Computed values

half-Heusler MnPtSn in No. 216 / DFT-PBEsol / unit cell volume 229.1 Å³ / number of formula units Z 4 / volume per atom 19.09 Å³